Calculated properties

the relaxation of a second structure type (r2SCAN) predicts that MgTe (F-43m) has a theoretical change of the functional's gap to the rock-salt form of -2.11 eV and a change of volume to the rock-salt form of -22.1 %.